Computed values

CaMgSe2 [P4/mmm]
functional: DFT-LDA
remark: doubtful: it includes the strain energy of another functional's geometry
mixing energy relative to MgSe and CaSe in the Fm-3m structure: 54.70 meV/atom